Computed values

According to r2SCAN meta-GGA, orthorhombic Fe3Co [Cmmm, no. 65] has an interband ε2 (0.5 eV) of 34, an interband ε2 (0.75 eV) of 27, an interband ε2 (1 eV) of 28, an interband ε2 (1.25 eV) of 25, an interband ε2 (1.5 eV) of 21 and an interband ε2 (2 eV) of 18.
According to r2SCAN meta-GGA, hexagonal SrPdZn [P63/mmc, no. 194] has an interband ε2 (3 eV) of 6.9 and an interband ε2 (5 eV) of 2.4.
At the r2SCAN meta-GGA level, rhombohedral BaMg4Ag2Au [R-3m, no. 166] shows an interband ε2 (0.5 eV) of 71, an interband ε2 (0.75 eV) of 58, an interband ε2 (1 eV) of 29, an interband ε2 (1.25 eV) of 25, an interband ε2 (1.5 eV) of 24 and an interband ε2 (2 eV) of 16.
At the r2SCAN meta-GGA level, tetragonal BaAu2Zn2 [P4/nmm, no. 129] shows an interband ε2 (0.5 eV) of 61, an interband ε2 (0.75 eV) of 45, an interband ε2 (1 eV) of 32, an interband ε2 (1.25 eV) of 24, an interband ε2 (1.5 eV) of 24 and an interband ε2 (2 eV) of 14.
At the r2SCAN+rVV10 level, monoclinic In3GaBi [P21/m, no. 11] shows an interband ε2 (3 eV) of 12 and an interband ε2 (5 eV) of 2.3.
At the r2SCAN meta-GGA level, Ba2Ag5Ge3 [P-4m2] shows an interband ε2 (3 eV) of 9.9 and an interband ε2 (5 eV) of 5.2.
At the r2SCAN meta-GGA level, hexagonal Ta2PdGa3 [P63/mmc, no. 194] shows an interband ε2 (3 eV) of 16 and an interband ε2 (5 eV) of 15.
At the r2SCAN meta-GGA level, trigonal Ni2RhIr2 [P-3m1, no. 164] shows an interband ε2 (3 eV) of 16 and an interband ε2 (5 eV) of 5.5.
According to r2SCAN+rVV10, hexagonal SrLaPd2Sb2 [P63/mmc, no. 194] has an interband ε2 (0.5 eV) of 23, an interband ε2 (0.75 eV) of 15, an interband ε2 (1 eV) of 8.8, an interband ε2 (1.25 eV) of 13, an interband ε2 (1.5 eV) of 13 and an interband ε2 (2 eV) of 13.
According to r2SCAN meta-GGA, La6SnSb [P4/mmm] has an interband ε2 (3 eV) of 13 and an interband ε2 (5 eV) of 7.6.
According to r2SCAN meta-GGA, tetragonal LaNiPdSnAs [P4/nmm, no. 129] has an interband ε2 (3 eV) of 8.8 and an interband ε2 (5 eV) of 7.2.
At the r2SCAN meta-GGA level, orthorhombic Fe2CoAl [Immm, no. 71] shows an interband ε2 (3 eV) of 13 and an interband ε2 (5 eV) of 7.0.
According to r2SCAN meta-GGA, tetragonal EuOsRhSi2 [I-4m2, no. 119] has an interband ε2 (3 eV) of 10 and an interband ε2 (5 eV) of 6.9.
According to r2SCAN meta-GGA, tetragonal Y3ScAu4 [P4/mmm, no. 123] has an interband ε2 (0.5 eV) of 66, an interband ε2 (0.75 eV) of 49, an interband ε2 (1 eV) of 24, an interband ε2 (1.25 eV) of 9.8, an interband ε2 (1.5 eV) of 6.5 and an interband ε2 (2 eV) of 5.8.
At the r2SCAN meta-GGA level, rhombohedral CaAg4P2 [R-3m, no. 166] shows an interband ε2 (3 eV) of 13 and an interband ε2 (5 eV) of 7.8.
According to r2SCAN meta-GGA, orthorhombic Zr2NiSi3 [Fmmm, no. 69] has an interband ε2 (3 eV) of 18 and an interband ε2 (5 eV) of 13.
At the r2SCAN meta-GGA level, Cu2MgGaS4 [I-42m] shows an interband ε2 (3 eV) of 0.30 and an interband ε2 (5 eV) of 5.3.
At the r2SCAN meta-GGA level, Ca3Rh7Zn2 [R-3m] shows an interband ε2 (3 eV) of 10 and an interband ε2 (5 eV) of 5.3.
At the r2SCAN meta-GGA level, tetragonal Sc2SnO2 [I4/mmm, no. 139] shows an interband ε2 (0.5 eV) of 3.3, an interband ε2 (0.75 eV) of 1.3, an interband ε2 (1 eV) of 0.71, an interband ε2 (1.25 eV) of 0.46, an interband ε2 (1.5 eV) of 0.57 and an interband ε2 (2 eV) of 4.8.
At the r2SCAN meta-GGA level, V6MnFe [Pm-3] shows an interband ε2 (0.5 eV) of 115, an interband ε2 (0.75 eV) of 68, an interband ε2 (1 eV) of 55, an interband ε2 (1.25 eV) of 57, an interband ε2 (1.5 eV) of 53 and an interband ε2 (2 eV) of 34.
According to r2SCAN meta-GGA, hexagonal U2ScB6C3 [P6/mmm, no. 191] has an interband ε2 (3 eV) of 12 and an interband ε2 (5 eV) of 7.9.
At the r2SCAN meta-GGA level, Hf2ZnIn [I4/mmm] shows an interband ε2 (0.5 eV) of 65, an interband ε2 (0.75 eV) of 39, an interband ε2 (1 eV) of 21, an interband ε2 (1.25 eV) of 19, an interband ε2 (1.5 eV) of 18 and an interband ε2 (2 eV) of 15.
At the r2SCAN meta-GGA level, Sc2Pd9Bi [P4/mmm] shows an interband ε2 (3 eV) of 14 and an interband ε2 (5 eV) of 7.2.
At the r2SCAN meta-GGA level, trigonal Zr3TiAs2P2 [P3m1, no. 156] shows an interband ε2 (0.5 eV) of 50, an interband ε2 (0.75 eV) of 42, an interband ε2 (1 eV) of 35, an interband ε2 (1.25 eV) of 28, an interband ε2 (1.5 eV) of 22 and an interband ε2 (2 eV) of 20.
According to r2SCAN meta-GGA, tetragonal Ba2Sr [I4/mmm, no. 139] has an interband ε2 (0.5 eV) of 37, an interband ε2 (0.75 eV) of 27, an interband ε2 (1 eV) of 21, an interband ε2 (1.25 eV) of 15, an interband ε2 (1.5 eV) of 11 and an interband ε2 (2 eV) of 6.7.
At the r2SCAN meta-GGA level, CrNi2Pd [P4/mmm] shows an interband ε2 (0.5 eV) of 117, an interband ε2 (0.75 eV) of 78, an interband ε2 (1 eV) of 62, an interband ε2 (1.25 eV) of 50, an interband ε2 (1.5 eV) of 41 and an interband ε2 (2 eV) of 30.
At the r2SCAN+rVV10 level, SnTe2Se [Cmcm] shows an interband ε2 (0.5 eV) of 85, an interband ε2 (0.75 eV) of 50, an interband ε2 (1 eV) of 23, an interband ε2 (1.25 eV) of 21, an interband ε2 (1.5 eV) of 20 and an interband ε2 (2 eV) of 19.
At the r2SCAN+rVV10 level, CaBi3 [Cmcm] shows an interband ε2 (3 eV) of 9.0 and an interband ε2 (5 eV) of 4.3.
At the r2SCAN meta-GGA level, tetragonal Sc2IrCu [P4/mmm, no. 123] shows an interband ε2 (0.5 eV) of 38, an interband ε2 (0.75 eV) of 30, an interband ε2 (1 eV) of 29, an interband ε2 (1.25 eV) of 24, an interband ε2 (1.5 eV) of 19 and an interband ε2 (2 eV) of 9.7.
According to r2SCAN meta-GGA, NbVC [P3m1] has an interband ε2 (0.5 eV) of 69, an interband ε2 (0.75 eV) of 50, an interband ε2 (1 eV) of 37, an interband ε2 (1.25 eV) of 31, an interband ε2 (1.5 eV) of 29 and an interband ε2 (2 eV) of 26.
At the r2SCAN meta-GGA level, La2Pd3Ga4Si [P-4m2] shows an interband ε2 (0.5 eV) of 78, an interband ε2 (0.75 eV) of 55, an interband ε2 (1 eV) of 32, an interband ε2 (1.25 eV) of 26, an interband ε2 (1.5 eV) of 22 and an interband ε2 (2 eV) of 17.
According to r2SCAN meta-GGA, tetragonal Ga14AlSn [P4/mmm, no. 123] has an interband ε2 (3 eV) of 4.6 and an interband ε2 (5 eV) of 0.90.